Computed values

Formula; Space group; Theory; Absorptive part of the interband relative permittivity at 0.5 eV; Absorptive part of the interband relative permittivity at 0.75 eV; Absorptive part of the interband relative permittivity at 1 eV; Absorptive part of the interband relative permittivity at 1.25 eV; Absorptive part of the interband relative permittivity at 1.5 eV; Absorptive part of the interband relative permittivity at 2 eV
V2CS2; R-3m; r2SCAN+rVV10; 13; 23; 14; 6.8; 12; 18